Simulation summary

According to DFT-r2SCAN, intermetallic Pd₂GaAl in P2₁ has a quadrupole coupling size (Al) of 6.74 MHz and a highest NQR line (Al) of 2.01 MHz.
According to DFT-r2SCAN, Mg₃PtAl₃Ge₂ (magnesium platinum aluminum germanide) in P-62m has a quadrupole coupling size (Al) of 4.82 MHz and a highest NQR line (Al) of 1.33 MHz.
According to DFT-r2SCAN, intermetallic LaRh₂Bi in Pnma has a quadrupole coupling size (Bi) of 228 MHz and a highest NQR line (Bi) of 37.6 MHz.
At the DFT-r2SCAN level, SrZnF₆ (strontium zinc fluoride) in P-1 shows a quadrupole coupling size (Zn) of 16.6 MHz and a highest NQR line (Zn) of 4.80 MHz.
According to DFT-r2SCAN, MgCo₃B₂ (magnesium cobalt boride) in P6₄22 has a quadrupole coupling size (B) of 0.795 MHz and a highest NQR line (B) of 0.423 MHz.
At the DFT-r2SCAN level, CaCoAgP (calcium cobalt silver phosphide) in P4/nmm shows a quadrupole coupling size (Co) of 15.2 MHz, a highest NQR line (Co) of 3.26 MHz, a field gradient Vzz (Ag) of 12.0 ×10²¹ V/m², a field gradient's asymmetry (Ag) of 0.00, a field gradient Vzz (P) of 0.13 ×10²¹ V/m² and a field gradient's asymmetry (P) of 0.00.
At the DFT-r2SCAN level, NbMoB (niobium molybdenum boride) in Cmcm shows a quadrupole coupling size (Mo) of 0.923 MHz, a highest NQR line (Mo) of 0.276 MHz, a field gradient Vzz (B) of 0.29 ×10²¹ V/m², a field gradient's asymmetry (B) of 0.60, a quadrupole coupling size (B) of 0.287 MHz and a highest NQR line (B) of 0.152 MHz.
At the DFT-r2SCAN level, Nb2Rh9Zn in P4/mmm shows a quadrupole coupling size (Zn) of 3.62 MHz and a highest NQR line (Zn) of 1.09 MHz.
At the r²SCAN+rVV10 level, NaLuCl₄ (sodium lutetium chloride) in Pbcn shows a quadrupole coupling size (Lu) of 440 MHz and a highest NQR line (Lu) of 94.3 MHz.
According to DFT-r2SCAN, RaPdTeO6 in P312 has a quadrupole coupling size (O) of 7.73 MHz and a highest NQR line (O) of 2.16 MHz.
At the r²SCAN+U+rVV10 level, K₃Na₃VI₈ (potassium sodium vanadium iodide) in R-3m shows a quadrupole coupling size (Na) of 0.522 MHz, a highest NQR line (Na) of 0.270 MHz, a field gradient Vzz (V) of 0.101 ×10²¹ V/m², a field gradient's asymmetry (V) of 0.00, a quadrupole coupling size (V) of 0.127 MHz and a highest NQR line (V) of 0.027 MHz.
At the DFT-r2SCAN level, Ru₂HfSb (ruthenium hafnium antimonide) in P4/mmm shows a quadrupole coupling size (Hf) of 1297 MHz, a highest NQR line (Hf) of 278 MHz, a field gradient Vzz (Sb) of 1.92 ×10²¹ V/m², a field gradient's asymmetry (Sb) of 0.00, a quadrupole coupling size (Sb) of 25.2 MHz and a highest NQR line (Sb) of 7.56 MHz.